Calculated properties

Calculations on tetragonal Dy2Au2Sn (P42/mnm, tetragonal) with r2SCAN meta-GGA (remark: metallic, and in good metals electrons carry most of the heat) yield a K/G of 2.31, a longitudinal sound velocity of 3.39 km s⁻¹, a transverse speed of sound of 1.77 km s⁻¹, a Debye velocity of 1.98 km s⁻¹, a Debye characteristic temperature of 207 K and a minimum phonon thermal conductivity of 0.48 W m-1 K-1.

With r2SCAN meta-GGA, we obtain for Sc3Pt2Ga (P4/mmm) (remark: metallic, and in good metals electrons carry most of the heat) a K/G of 2.53, a longitudinal sound velocity of 4.50 km s⁻¹, a transverse speed of sound of 2.29 km s⁻¹, a Debye velocity of 2.56 km s⁻¹, a Debye characteristic temperature of 291 K and a minimum phonon thermal conductivity of 0.73 W m-1 K-1.

With r2SCAN meta-GGA, we obtain for hexagonal Ba3MgIr2O9 (P63/mmc, hexagonal) a K/G of 2.07, a longitudinal sound velocity of 5.04 km s⁻¹, a transverse speed of sound of 2.73 km s⁻¹, a Debye velocity of 3.05 km s⁻¹, a Debye characteristic temperature of 380 K and a minimum phonon thermal conductivity of 1.0 W m-1 K-1.

Calculations on Fe3InSnS2 (R-3m) with r2SCAN meta-GGA (remark: metallic, and in good metals electrons carry most of the heat) yield a K/G of 1.60, a longitudinal sound velocity of 4.51 km s⁻¹, a transverse speed of sound of 2.63 km s⁻¹, a Debye velocity of 2.92 km s⁻¹, a Debye characteristic temperature of 338 K and a minimum phonon thermal conductivity of 0.82 W m-1 K-1.

With r2SCAN+rVV10, we obtain for triclinic Ag(AsF6)2 (P-1, triclinic) a K/G of 2.21, a longitudinal sound velocity of 2.98 km s⁻¹, a transverse speed of sound of 1.58 km s⁻¹, a Debye velocity of 1.77 km s⁻¹, a Debye characteristic temperature of 226 K and a minimum phonon thermal conductivity of 0.63 W m-1 K-1.

Calculations on WMoSeS3 (P-6m2) with r2SCAN+rVV10 yield a K/G of 1.43, a longitudinal sound velocity of 4.05 km s⁻¹, a transverse speed of sound of 2.44 km s⁻¹, a Debye velocity of 2.70 km s⁻¹, a Debye characteristic temperature of 303 K and a minimum phonon thermal conductivity of 0.71 W m-1 K-1.

Calculations on CoNiB (Fmmm) with r2SCAN meta-GGA (remark: metallic, and in good metals electrons carry most of the heat) yield a K/G of 2.12, a longitudinal sound velocity of 7.21 km s⁻¹, a transverse speed of sound of 3.88 km s⁻¹, a Debye velocity of 4.33 km s⁻¹, a Debye characteristic temperature of 629 K and a minimum phonon thermal conductivity of 2.0 W m-1 K-1.

With r2SCAN meta-GGA, we obtain for monoclinic Hf3Zr2Pt2 (C2/m, monoclinic) (remark: metallic, and in good metals electrons carry most of the heat) a K/G of 3.26, a longitudinal sound velocity of 3.90 km s⁻¹, a transverse speed of sound of 1.82 km s⁻¹, a Debye velocity of 2.05 km s⁻¹, a Debye characteristic temperature of 221 K and a minimum phonon thermal conductivity of 0.55 W m-1 K-1.